Zn₂InPN₄ in I4̄, tetragonal | AM05 | effective mass of electrons: 0.24 mₑ
CsLiMgS₂ in C2/m, monoclinic | r²SCAN | effective mass of electrons: 0.38 mₑ
PdIr₂O₆ in P321, trigonal | r²SCAN | effective mass of electrons: 3.60 mₑ
Ni₃PtO₂(BO₃)₂ in C2/m, monoclinic | r2SCAN+U | effective mass of electrons: 14.00 mₑ